Simulation summary

[GGA-PBEsol] tetragonal Al3Fe4Ta (P4/mmm, No. 123): volume of the conventional unit cell = 97.00 Å³, number of formula units Z = 1
[r2SCAN meta-GGA] orthorhombic MgPb2Se4Zn (Pmmm, No. 47): cell volume V = 201.0 Å³, number of atoms in the cell = 8
[r2SCAN meta-GGA] B2CS (Pmc21): unit cell volume = 70.80 Å³, number of atoms in the cell = 8, volume per atom = 8.850 Å³
[r2SCAN meta-GGA] orthorhombic GeNiZr (Pnma, No. 62): volume of the unit cell = 186.5 Å³, number of formula units Z = 4
[r²SCAN+SOC] trigonal Ta5W4 (P-3m1, No. 164): unit-cell volume (Z = 1) = 152.5 Å³
[WC] tetragonal N2PbSr (I-42d, No. 122): unit-cell volume = 294.6 Å³, number of formula units Z = 4, volume per atom = 18.41 Å³
[r2SCAN meta-GGA] RhSb3 (Im-3): cell volume (Z = 8) = 807.4 Å³
[PBE0] rhombohedral C2Li2MgO6 (R-3, No. 148): cell volume V (hexagonal axes, 33 atoms) = 307.9 Å³